We ran r²SCAN on Sc₅AsSe₄ (0 0 1) [Immm, no. 71] (outermost layer ScSe, subsurface Se) and found that its surface energy per unit area is 0.95 J/m^2.
When AlInSe₂ (0 1 0) [C2/c, no. 15] (12.1 Å thick) is calculated with GGA-PBEsol, the surface energy per unit area is 0.20 J/m^2.
We ran BLYP on the (110) surface of AgSn4Se5 [I4/m] (13.0 Å film) (remark: doubtful: it includes the strain energy of another functional's geometry) and found that its surface energy per unit area is 0.11 J/m^2.
When CuLaCaTe₃ (0 1 0) [P2₁/m, no. 11] (8.6 Å thick) is calculated with HSE03 (remark: doubtful: it includes the strain energy of another functional's geometry), the surface energy per unit area is 0.52 J/m^2.
When BiAgCa (10-10) [P6₃mc, no. 186] (outermost layer half a layer of Ca, subsurface AgBi) is calculated with r²SCAN+rVV10, the surface energy per unit area is 0.94 J/m^2.
We ran r²SCAN on Zn₃MgTe₄ (0 0 1) [I-42m, no. 121] and found that its surface energy per unit area is 0.41 J/m^2.
When AlFe₂ (1 0 0) [I4/mmm, no. 139] (7.2 Å thick) is calculated with r²SCAN, the surface energy per unit area is 2.27 J/m^2.
When VTiPb₂O₆ (0 0 1) [Ima2, no. 46] is calculated with r²SCAN+U, the surface energy per unit area is 0.56 J/m^2.
We ran MACE-MPA-0 (machine-learned potential) on PtSrAs (11-20) [P-6m2, no. 187] (10.6 Å thick) and found that its surface energy per unit area is 0.89 J/m^2.
We ran r²SCAN on Ga₂Pd₂MgSc (10-11) [P-3m1, no. 164] (outermost layer half a layer of Sc, subsurface Ga) and found that its surface energy per unit area is 1.36 J/m^2.
We ran r²SCAN on Ga₃In₂O₇ (0001) [R-3m, no. 166] (remark: perhaps lowered by a distortion) and found that its surface energy per unit area is 1.20 J/m^2.
When the (001) surface of BaBe8As2P4 [Immm] is calculated with r²SCAN+rVV10, the surface energy per unit area is 0.82 J/m^2.
We ran r²SCAN on the (001) surface of TaGa2Al [I-4m2] and found that its surface energy per unit area is 1.68 J/m^2.
We ran r²SCAN on omega-Hf (21-30) and found that its surface energy per unit area is 2.18 J/m^2.
We ran GGA-PBEsol on AlCr₂C MAX phase (20-21) (ISPIN = 1) and found that its surface energy per unit area is 2.45 J/m^2.
When TiSc₂B₆ (10-10) [P6/mmm, no. 191] (13.9 Å thick) is calculated with MACE-MPA-0 (machine-learned potential), the surface energy per unit area is 2.70 J/m^2.